We ran rigid-ion Morse (force field) on ErAlO3 (R-3c) and found that its softest optical mode frequency at q = 0 (negative if unstable) is -89.05 1/cm. When Fe₂Pt₅Ni (I4/mmm) is calculated with EAM (force field), the softest optical mode frequency at q = 0 (negative if unstable) is 60.20 1/cm. We ran DFT-HSE06 on Ag₂RuZr (I4/mmm) and found that its softest optical mode frequency at q = 0 (negative if unstable) is 111.9 1/cm. When TiWMo₂Si₄ (Pmm2) is calculated with MACE-MPA-0 (machine-learned potential) (remark: doubtful: it relaxed to a cell whose proportions differ from the given one's by over 8%), the softest optical mode frequency at q = 0 (negative if unstable) is 65.57 1/cm. When CuAg₂Mo₂ (I4mm) (uniaxial [001] strain of +1.6%) is calculated with EAM (force field) (remark: doubtful: it relaxed to a cell whose proportions differ from the given one's by over 8%), the softest optical mode frequency at q = 0 (negative if unstable) is 69.19 1/cm. We ran PET-OMat-S (machine-learned potential) on Ru₂NdAsP (I4mm) and found that its softest optical mode frequency at q = 0 (negative if unstable) is 92.66 1/cm. We ran MACE-MPA-0 (machine-learned potential) on NiCa₄ (Pm-3m) and found that its softest optical mode frequency at q = 0 (negative if unstable) is 58.71 1/cm. When MoZr₂N (Immm) is calculated with DFT-PBEsol, the softest optical mode frequency at q = 0 (negative if unstable) is 152.4 1/cm.